Computed values

According to r2SCAN+rVV10, C₁₅H₁₅ClCuN₃ (Cmc2₁) has an electron effective mass m* of 8.30 m₀.